Calculated properties

With PET-MAD-S 1.6 (machine-learned potential), we obtain for M'-type yttrium tantalate a volume of the conventional unit cell of 147.1 Å³ and a number of atoms in the cell of 12.
With DFT (PBE), we obtain for As1 Ba2 Br1 in R-3m, No. 166 a cell volume V (hexagonal axes) of 473.6 Å³, a number of formula units Z of 3 and a volume per atom of 39.47 Å³.